Simulation summary

crystal	symmetry	system	functional	remark	result
ZnBa₂AsN	P2₁/m, #11	calculated at 600 K	r2SCAN+rVV10	-	lattice thermal conductivity within one 100 nm grain (a) 0.84 W/(m K); lattice thermal conductivity within one 100 nm grain (b) 1.5 W/(m K); lattice thermal conductivity within one 100 nm grain (c) 0.75 W/(m K)
Sn6SiO8	P63mc	-	DFT (r2SCAN)	has imaginary modes	electronic permittivity 5.13; refractive index 2.27; birefringence 0.034; reflectance below the gap 0.150; electronic polarisability 38.0 Å³ per formula unit; highest polar longitudinal frequency 873 cm-1